Simulation summary

With HSE06, we obtain for electrons trapped by the film itself in amorphous Al2O3 (mean over sites) (remark: this method missed its lab check; a learned potential made the glass) a vertical charge transition level above the VBM, charge -1 to 0 of 3.71 eV, an unrelaxed charge transition level, energy below E_CBM, -1 → 0 in the -1 geometry of 1.75 eV, a vertical charge transition level above the VBM, charge -2 to -1 of 2.62 eV and an unrelaxed charge transition level, energy below E_CBM, -2 → -1 in the -2 geometry of 2.84 eV.

Calculations on S on O's site in amorphous La2Si2O7 (mean over sites) with HSE06 (remark: this method missed its lab check; a learned potential made the glass; often inside a band) yield a vertical charge transition level above the VBM, charge +1 to +2 of -0.19 eV, an unrelaxed charge transition level, energy below E_CBM, +1 → +2 in the +1 geometry of 6.03 eV, a vertical charge transition level above the VBM, charge 0 to +1 of -0.01 eV and an unrelaxed charge transition level, energy below E_CBM, 0 → +1 in the 0 geometry of 5.84 eV.

With HSE06, we obtain for Sn substituting for Hf (Sn_Hf) in melt-quenched amorphous Al–Hf–O (25 at.% Al, 12.5 at.% Hf and 62.5 at.% O) (averaged over sites) (remark: this method missed its lab check; a learned potential made the glass; only 1 of 6 sites gave a value) a vertical charge transition level above the VBM, charge +1 to 0 of 2.24 eV and an unrelaxed charge transition level, energy below E_CBM, +1 → 0 in the +1 geometry of 3.50 eV.

Calculations on Cl on O's site in amorphous HfO2 (mean over sites) with HSE06 (remark: this method missed its lab check; a learned potential made the glass; only 1 of 6 sites gave a value) yield a vertical charge transition level above the VBM, charge 0 to -1 of 5.47 eV and an unrelaxed charge transition level, energy below E_CBM, 0 → -1 in the 0 geometry of 0.25 eV.

Calculations on electrons trapped by the film itself in melt-quenched amorphous Si–N–O (40 at.% Si, 40 at.% N and 20 at.% O) (averaged over sites) with HSE06 (remark: this method missed its lab check in oxides; a learned potential made the glass; often inside a band) yield a vertical charge transition level above the VBM, charge -1 to -2 of 5.33 eV and an unrelaxed charge transition level, energy below E_CBM, -1 → -2 in the -1 geometry of -0.64 eV.

Calculations on Ta on Nb's site in amorphous Nb2O5 (mean over sites) with HSE06 (remark: this method missed its lab check; a learned potential made the glass) yield a vertical charge transition level above the VBM, charge +1 to 0 of 2.73 eV and an unrelaxed charge transition level, energy below E_CBM, +1 → 0 in the +1 geometry of 1.59 eV.